Simulation summary

At the PET-MAD-S 1.6 (machine-learned potential) level, 211 MAX phase Nb2AlC shows a unit-cell volume of 116.3 Å³ and a number of atoms in the cell of 8.
At the Stillinger-Weber (force field) level, HgZnSe2 [P63mc] shows a cell volume (8 atoms) of 202.2 Å³.
At the DFT-PBEsol level, FePdSe4 [R-3] shows a volume of the conventional unit cell (hexagonal axes, Z = 12) of 1246 Å³ and a volume per atom of 17.31 Å³.
At the HSEsol level, Cs2Zn3TeS3 [Pna2_1] shows a cell volume (Z = 4) of 986.4 Å³ and a volume per atom of 27.40 Å³.
At the PET-OMAD-S+D3(BJ) (machine-learned potential) level, C4HN5 [P2_1/c] shows a unit cell volume (40 atoms) of 481.5 Å³.
At the MACE-MPA-0 (machine-learned potential) level, PuPt [R-3m] (remark: not the ground state) shows a cell volume (hexagonal axes, 6 atoms) of 115.6 Å³.
According to r²SCAN+rVV10, C11H19N3O3 [P1] has a cell volume (36 atoms) of 296.3 Å³.
According to DFT-r2SCAN, Mn2Pd5As [Pbam] has a cell volume (Z = 2) of 240.6 Å³.
According to DFT-r2SCAN, YWSi [P4/nmm] has a unit cell volume (6 atoms) of 116.5 Å³ and a volume per atom of 19.41 Å³.
According to MACE-MPA-0 (machine-learned potential), Ti3GeO8 [P3m1] has a unit cell volume (Z = 1) of 287.1 Å³ and a volume per atom of 23.92 Å³.
According to DFT-HSE06, GeSi6C [R3m] has a cell volume (hexagonal axes) of 433.0 Å³, a number of formula units Z of 3 and a volume per atom of 18.04 Å³.
According to r²SCAN+rVV10, KCaAsO4·8H2O [Amm2] has a unit cell volume (62 atoms) of 575.4 Å³.
At the DFT-r2SCAN level, Y3SbO7 [Cmcm] shows a unit cell volume (Z = 4) of 581.2 Å³.
At the DFT-r2SCAN level, Mg2PdO4 [Imma] shows a unit cell volume (Z = 4) of 305.2 Å³.
According to DFT-r2SCAN, BaAl2Sn3 [P6/mmm] has a volume of the conventional unit cell (6 atoms) of 169.2 Å³ and a volume per atom of 28.20 Å³.
According to DFT-r2SCAN, CdSn9Sb2O24 [P2] has a unit-cell volume (36 atoms) of 429.1 Å³.
At the optB88-vdW level, SrSnP [P4/nmm] shows a volume of the conventional unit cell of 176.9 Å³ and a number of atoms in the cell of 6.
At the AM05 level, Pd2TeSe6 [P-31m] shows a volume of the conventional unit cell (Z = 1) of 188.3 Å³.
According to vdW-DF2, PtCo3Al4 [P4/mmm] has a unit cell volume of 106.2 Å³ and a number of formula units Z of 1.
According to GFN1-xTB (tight binding), ordered InP0.75Sb0.25 [P3m1] has a unit cell volume (8 atoms) of 226.1 Å³ and a volume per atom of 28.27 Å³.
At the DFT-r2SCAN level, CaAlSiO3N [Pnma] shows a unit cell volume of 260.4 Å³ and a number of atoms in the cell of 28.
At the r²SCAN+D3(BJ) level, AlIn7Se8 [Cm] shows a unit cell volume of 929.1 Å³ and a number of formula units Z of 2.
At the AM05 level, Li2CaGeSe2S2 [Fmm2] shows a unit cell volume (Z = 4) of 670.8 Å³.
According to DFT-r2SCAN, high-temperature clinoenstatite (MgSiO3) has a volume of the conventional unit cell (Z = 8) of 430.4 Å³.